Computed values

Crystal & Symmetry & Theory & Colour CIELAB (L*) & Colour CIELAB (a*) & Colour CIELAB (b*) & Colour CIELAB (C*) \\
\hline
ScFeNi2C & P4/mmm & DFT (r2SCAN) & 73 & 1 & 5 & 5 \\
CaZn5 & Cmcm & DFT (r2SCAN) & 83 & -1 & -1 & 2 \\
Cu15Zn4Ge & P4/mmm & DFT (r2SCAN) & 88 & 2 & 17 & 18 \\
Ni2Cu3Ga8 & Cmmm & DFT (r2SCAN) & 81 & -3 & -5 & 6 \\
Y$_{2}$CuZn$_{16}$ & R3m, No. 160 & DFT (r2SCAN) & 80 & 2 & -6 & 7 \\
Pd$_{8}$InBi$_{2}$ & Immm, No. 71 & DFT (r2SCAN) & 82 & -1 & 6 & 6 \\
V & Im-3m & DFT (r2SCAN) & 78 & -4 & 2 & 4 \\
TiNb$_{2}$Si$_{6}$ & C222, No. 21 & DFT (r2SCAN) & 76 & -3 & 1 & 3 \\
Sr$_{6}$Sn$_{2}$Ge & P$\bar{6}$2m, No. 189 & DFT (r2SCAN) & 77 & -5 & 12 & 13 \\
Y4CuAg3 & P4/mmm & DFT (r2SCAN) & 70 & 7 & 7 & 10 \\
V$_{5}$W$_{5}$Cr$_{2}$ & C2/m, No. 12 & DFT (r2SCAN) & 81 & -1 & 2 & 2 \\
Pd$_{4}$Pt$_{5}$Ag$_{2}$ & C2/m, No. 12 & DFT (r2SCAN) & 86 & 1 & 3 & 3 \\
PtO(PO4) & C2/c & DFT (r2SCAN) & 47 & -1 & -14 & 14 \\
TiVN & P2$_{1}$/c, No. 14 & DFT (r2SCAN) & 79 & -1 & 1 & 2 \\
Pt$_{2}$ZnGa & P4/mmm, No. 123 & DFT (r2SCAN) & 74 & 6 & 2 & 6 \\
Lu3NiGa5 & P-62m & DFT (r2SCAN) & 79 & 3 & 4 & 5 \\